DFT results

Calculations on PtRbSi (Cmce) with r2SCAN meta-GGA yield a cell volume of 697.2 Å³, a number of atoms in the cell of 24 and a volume per atom of 29.05 Å³.
With SevenNet-0 (machine-learned potential), we obtain for Cu2Al9 (P21/c) a cell volume of 351.2 Å³, a number of formula units Z of 2 and a volume per atom of 15.96 Å³.
With optPBE-vdW, we obtain for GaNiY (P-6m2) a cell volume of 56.90 Å³ and a number of atoms in the cell of 3.
With GGA-PBEsol, we obtain for MoZr26Hf27N54 (P-1) a cell volume (Z = 1) of 1250 Å³ and a volume per atom of 11.57 Å³.